| Compound | Space group | Functional | Conventional cell volume [Å³] | Number of atoms in the cell |
|---|---|---|---|---|
| monoclinic Pb₆S₅Te | C2/m | DFT-HSE06 | 670.2 | 24 |